DFT results

r²SCAN+rVV10 gives AlGaMgTe4 [#82] an effective mass of electrons of 0.51 m0. r²SCAN+rVV10 with HSE06 band edges gives a missing platinum atom in SnPt2S6 [#12] a (1-/2-) level relative to the valence band maximum of 1.42 eV and a (1-/2-) level's depth below the conduction band minimum of 0.51 eV. r²SCAN+U predicts that Bi2Co2O7 [Fd-3m] has a 6s orbital population per Bi atom (occupied states) of 1.6, a centroid of the occupied Bi 6s PDOS (EF = 0) of -8.86 eV, a 6p orbital population per Bi atom (occupied states) of 1.2, a centroid of the occupied Bi 6p PDOS (EF = 0) of -4.73 eV, a 3d orbital population per Co atom (occupied states) of 7.1 and a centroid of the occupied Co 3d PDOS (EF = 0) of -2.71 eV. SCAN+rVV10 predicts that Al2NiRh [#225] has an E_form of -1.00 eV/atom. r2SCAN predicts that the indium–vacancy pair moving on the scandium sublattice in bixbyite scandium oxide (q=-3) has a 3D migration barrier of 2.40 eV and a maximum saddle-point energy of jumps in which the solute moves of 2.25 eV. r²SCAN+U gives GaScMgO4 [#13] a volume of 11.1 Å3/atom. r2SCAN predicts that Pt2Pd9Mn [#123] has an on-site magnetic moment m_Mn of 4.18 μB and an on-site magnetic moment m_Pt of 0.37 μB. HSE06+D3(BJ) gives Ta substituting for Nb in HfNbTe4 [P-3m1] (1 in 4) (remark: doubtful: it includes the strain energy of another functional's geometry) an energy of substitution of 0.25 eV. r2SCAN gives Rh2KRb3O6 [#12] an electric field gradient Vzz at K of -1.28 ×10²¹ V/m², an electric field gradient asymmetry η at the potassium nucleus of 0.44, an unsigned quadrupole coupling constant (QCC) of K of 1.87 MHz, a highest-frequency K NQR line of 0.963 MHz, an electric field gradient Vzz at Rh of -28.0 ×10²¹ V/m² and an electric field gradient asymmetry η at the rhodium nucleus of 0.56. r²SCAN+DMFT at 600 K with a fixed double counting, paramagnetic gives CoIrZn2 [I4/mmm] (double counting: fixed, bands: r2scan, kelvin: 600) a theoretical paramagnetic-phase band gap from dynamical mean-field theory of 0.0 eV, a maximum single-axis long-lived local moment of the paramagnetic phase from DMFT of 0.90 μB and a maximum root-mean-square z component of the instantaneous local moment in DMFT of 1.52 μB. r2SCAN gives LaGe3 [#166] an elastic modulus c11 of 127 GPa, an elastic modulus c12 of 47.8 GPa, an elastic modulus c13 of 45.0 GPa, an elastic modulus c33 of 105 GPa, an elastic modulus c44 of 29.4 GPa and an elastic modulus c14 of -5.3 GPa. HSE06 predicts that carbon substituting for phosphorus in AlSiP3 [#62] (site 8d at 0.11 0.06 0.61) has a (0/1-) level relative to the valence band maximum of 0.02 eV and a (0/1-) level's depth below the conduction band minimum of 0.85 eV.